Calculated properties

PBEsol+DMFT predicts that Ti4AlC2O [Amm2] has an electronic heat capacity coefficient γ of 8.456 mJ/(mol K²). r²SCAN gives U₃Co₄Ge₇ [I4/mmm] an energy above hull of 21 meV/atom, a cohesive energy of 4.83 eV/atom, a states at Fermi level of 0.72 per eV per atom, an unenhanced Sommerfeld coefficient of 23.9 mJ/(mol K²), a density of 10.32 g/cm³ and a formation energy with spin-orbit coupling of -0.377 eV/atom. r2SCAN+rVV10 predicts that MgNi₂Bi₄ [Cmcm] has an energy above hull of 0.0 meV/atom, a cohesive energy of 3.23 eV/atom, a states at Fermi level of 0.41 per eV per atom, an unenhanced Sommerfeld coefficient of 6.79 mJ/(mol K²), a density of 9.69 g/cm³ and a formation energy with spin-orbit coupling of -0.077 eV/atom. PET-MAD, by thermodynamic integration gives ScPt₂Ga₄ [R3̄m] a melting point by a universal potential of 1071 K, a heat of fusion by a universal potential of 115.5 kJ/mol and a change of volume on melting by a universal potential of 5.8 %. r2SCAN+rVV10, harmonic predicts that Y₂SeI₂ [R3̄m] has a top of the phonon spectrum by r2SCAN of 231 cm⁻¹, a vibrational entropy at 298 K by r2SCAN of 207.5 J/(mol K) and a frequency of the most imaginary phonon by r2SCAN with dispersion forces (negative, or 0 if there is none) of 0 cm⁻¹. PBEsol+DMFT gives Nb₆SbAl [Pm3̄] an electronic heat capacity coefficient γ of 36.392 mJ/(mol K²). r²SCAN predicts that V₃Sb₂S₆ [P6₃/mcm] has an energy above hull of 72 meV/atom, a cohesive energy of 4.20 eV/atom, a states at Fermi level of 0.25 per eV per atom, an unenhanced Sommerfeld coefficient of 6.5 mJ/(mol K²), a density of 4.40 g/cm³ and a formation energy with spin-orbit coupling of -0.851 eV/atom. r²SCAN predicts that fcc Rh has an isochoric heat capacity (50 K) of 5.3 J/(mol K), an isochoric heat capacity (100 K) of 15.3 J/(mol K), an isochoric heat capacity (200 K) of 21.9 J/(mol K), an isochoric heat capacity (298 K) of 23.5 J/(mol K), an isochoric heat capacity (600 K) of 24.6 J/(mol K) and an isochoric heat capacity (1000 K) of 24.8 J/(mol K). Measurements on it find a heat capacity of 25.4 J/(mol K) (283 to 373 K, mean over the range). r²SCAN predicts that Er₂Rh₃Si [R3̄m] has a vibrational entropy (50 K) of 27.6 J/(mol K), a vibrational entropy (100 K) of 82.2 J/(mol K), a vibrational entropy (200 K) of 165.0 J/(mol K), a vibrational entropy (298 K) of 220.2 J/(mol K), a vibrational entropy (600 K) of 321.6 J/(mol K) and a vibrational entropy (1000 K) of 397.2 J/(mol K). PET-OMAD-S (machine-learned potential) gives Ti₄Ir₃PtGe₄ [P4̄3m] a mean linear thermal expansion coefficient at 300 K of 8.357 10⁻⁶/K, a mean Grüneisen parameter at 300 K of 1.729, a heat capacity at constant pressure at 300 K of 285.2 J/(mol K) and an entropy at 298.15 K of 401.6 J/(mol K). r²SCAN predicts that Rh₂TiIn [Fm3̄m] has an energy above hull of 31 meV/atom, a cohesive energy of 5.23 eV/atom, a states at Fermi level of 0.84 per eV per atom, an unenhanced Sommerfeld coefficient of 7.96 mJ/(mol K²) and a density of 9.86 g/cm³. a learned potential, harmonic, at constant volume, without any electrons' part, on a structure that the potential relaxed and DFT didn't predicts that Sr4Ga10Sn13 [I-43m] (element: Sr) has a harmonic heat capacity at 298 K by a learned potential of 651 J/(mol K).